Formula	Space group	System	Functional	Result	lab value
Rb6OBr4	R-3c	at 300 K	r2SCAN+rVV10	a-axis lattice thermal conductivity 0.33 W/(m K); b-axis lattice thermal conductivity 0.33 W/(m K); κ_lat (c axis) 0.54 W/(m K)	-
As5 Ga1 In4	I-4m2	(100) slab, 4.2 Å slab	r2SCAN	theoretical band gap 1.43 eV	Ga0.2In0.8As (alloy, F-43m): band gap = 0.51 eV (film, 300 K, direct; epitaxial single crystal on (100) GaAs, n = 1e17-1e18 cm-3, electroreflectance)